crystal & symmetry & method & mean α$_{L}$ (100 K) [ppm/°C] & mean α$_{L}$ (200 K) [ppm/°C] & mean α$_{L}$ (300 K) [ppm/°C] & mean α$_{L}$ (400 K) [ppm/°C] & mean α$_{L}$ (500 K) [ppm/°C] & mean α$_{L}$ (700 K) [ppm/°C] \\
\hline
clinopyroxene ZnSiO3 & C2/c & r2SCAN & 8.4 & 11.2 & 12.3 & 12.9 & 13.3 & 13.7 \\
FeCo$_{3}$ & P4/mmm & r2SCAN & 4.0 & 7.2 & 8.2 & 8.6 & 8.8 & 9.0 \\